{"compound": "W3Mo4", "space_group": "I4/mmm", "method": "DFT (r2SCAN)", "energy above hull [meV/atom]": 6, "cohesive energy [eV/atom]": 6.63, "states at Fermi level [per eV per atom]": 0.52, "unenhanced Sommerfeld coefficient [mJ/(mol K²)]": 8.61, "density [g/cm³]": 14.07, "formation energy with spin-orbit coupling [eV/atom]": 0.008}
{"compound": "CeRhPb", "space_group": "P-62m", "method": "DFT (r2SCAN)", "energy above hull [meV/atom]": 0.0, "cohesive energy [eV/atom]": 4.82, "states at Fermi level [per eV per atom]": 1.63, "unenhanced Sommerfeld coefficient [mJ/(mol K²)]": 11.55, "density [g/cm³]": 10.81, "formation energy with spin-orbit coupling [eV/atom]": -0.747}
{"compound": "Y6O", "space_group": "Pnma", "method": "DFT (r2SCAN)", "energy above hull [meV/atom]": 67, "cohesive energy [eV/atom]": 4.79, "states at Fermi level [per eV per atom]": 0.74, "unenhanced Sommerfeld coefficient [mJ/(mol K²)]": 12.18, "density [g/cm³]": 4.67}
{"compound": "TaGeSi", "space_group": "P4/nmm", "method": "DFT (r2SCAN)", "energy above hull [meV/atom]": 94, "cohesive energy [eV/atom]": 5.79, "states at Fermi level [per eV per atom]": 0.41, "unenhanced Sommerfeld coefficient [mJ/(mol K²)]": 2.88, "density [g/cm³]": 9.71, "formation energy with spin-orbit coupling [eV/atom]": -0.291}
{"compound": "C36 HfZn2", "expt.": "HfZn2 (MgCu2 type, Fd-3m): Sommerfeld coefficient 19.8 mJ/(mol K²) (low-temperature heat capacity)", "method": "DFT (r2SCAN)", "energy above hull [meV/atom]": 0.0, "cohesive energy [eV/atom]": 3.39, "states at Fermi level [per eV per atom]": 0.40, "unenhanced Sommerfeld coefficient [mJ/(mol K²)]": 2.85, "density [g/cm³]": 10.62, "formation energy with spin-orbit coupling [eV/atom]": -0.285}
{"compound": "Mg8IrIn2", "space_group": "Immm", "method": "DFT (r2SCAN)", "energy above hull [meV/atom]": 12, "cohesive energy [eV/atom]": 2.52, "states at Fermi level [per eV per atom]": 0.30, "unenhanced Sommerfeld coefficient [mJ/(mol K²)]": 7.8, "density [g/cm³]": 4.43, "formation energy with spin-orbit coupling [eV/atom]": -0.194}
{"compound": "PdPtZn6", "space_group": "Fmmm", "method": "DFT (r2SCAN)", "energy above hull [meV/atom]": 78, "cohesive energy [eV/atom]": 2.66, "states at Fermi level [per eV per atom]": 0.28, "unenhanced Sommerfeld coefficient [mJ/(mol K²)]": 5.28, "density [g/cm³]": 10.21, "formation energy with spin-orbit coupling [eV/atom]": -0.322}
{"compound": "TiW3", "space_group": "Immm", "method": "DFT (r2SCAN)", "energy above hull [meV/atom]": 23, "cohesive energy [eV/atom]": 7.20, "states at Fermi level [per eV per atom]": 0.74, "unenhanced Sommerfeld coefficient [mJ/(mol K²)]": 6.92, "density [g/cm³]": 15.71, "formation energy with spin-orbit coupling [eV/atom]": -0.044}
{"compound": "Zr2Ni3Zn", "space_group": "P63/mmc", "method": "DFT (r2SCAN)", "energy above hull [meV/atom]": 63, "cohesive energy [eV/atom]": 4.85, "states at Fermi level [per eV per atom]": 1.09, "unenhanced Sommerfeld coefficient [mJ/(mol K²)]": 15.42, "density [g/cm³]": 8.21}
{"compound": "Li2RhNpO6", "space_group": "P21/c", "method": "DFT (r2SCAN)", "energy above hull [meV/atom]": 107, "cohesive energy [eV/atom]": 5.13, "states at Fermi level [per eV per atom]": 0.16, "unenhanced Sommerfeld coefficient [mJ/(mol K²)]": 3.7, "density [g/cm³]": 6.93, "formation energy with spin-orbit coupling [eV/atom]": -2.158}
{"compound": "TiNbZn", "space_group": "P4/nmm", "method": "DFT (r2SCAN)", "energy above hull [meV/atom]": 98, "cohesive energy [eV/atom]": 4.27, "states at Fermi level [per eV per atom]": 0.70, "unenhanced Sommerfeld coefficient [mJ/(mol K²)]": 4.95, "density [g/cm³]": 6.93}
{"compound": "Pr2MoC2", "space_group": "P42/mnm", "method": "DFT (r2SCAN)", "energy above hull [meV/atom]": 0.0, "states at Fermi level [per eV per atom]": 0.46, "unenhanced Sommerfeld coefficient [mJ/(mol K²)]": 5.45, "density [g/cm³]": 7.42}
{"compound": "Y5PS4", "space_group": "I4/m", "method": "DFT (r2SCAN)", "energy above hull [meV/atom]": 1, "cohesive energy [eV/atom]": 5.81, "states at Fermi level [per eV per atom]": 0.43, "unenhanced Sommerfeld coefficient [mJ/(mol K²)]": 10.1, "density [g/cm³]": 4.67}
{"compound": "MoRu3", "space_group": "P63/mmc", "method": "DFT (r2SCAN)", "energy above hull [meV/atom]": 0.0, "cohesive energy [eV/atom]": 6.18, "states at Fermi level [per eV per atom]": 0.98, "unenhanced Sommerfeld coefficient [mJ/(mol K²)]": 9.24, "density [g/cm³]": 11.86}
{"compound": "MgAuGe", "space_group": "F-43m", "method": "DFT (r2SCAN)", "energy above hull [meV/atom]": 50, "cohesive energy [eV/atom]": 3.36, "states at Fermi level [per eV per atom]": 0.34, "unenhanced Sommerfeld coefficient [mJ/(mol K²)]": 2.43, "density [g/cm³]": 8.22, "formation energy with spin-orbit coupling [eV/atom]": -0.382}
{"compound": "Au7ZnIn2Sb2", "space_group": "I4/mmm", "method": "DFT (r2SCAN)", "energy above hull [meV/atom]": 76, "cohesive energy [eV/atom]": 3.03, "states at Fermi level [per eV per atom]": 0.36, "unenhanced Sommerfeld coefficient [mJ/(mol K²)]": 10.2, "density [g/cm³]": 11.99, "formation energy with spin-orbit coupling [eV/atom]": -0.096}